Crystal; Symmetry; System; Theory; Phonon-limited in-plane resistivity ρab at room temperature [micro-ohm cm]; Phonon-limited resistivity along the c axis at room temperature [micro-ohm cm]; e-ph coupling constant; 300 K electron mean free path [nm]
Y3GaN; Pm-3m; +1.6% uniaxial strain along [001], other dimensions held; GGA-PBEsol; 26.32; 26.41; 0.232; 9.013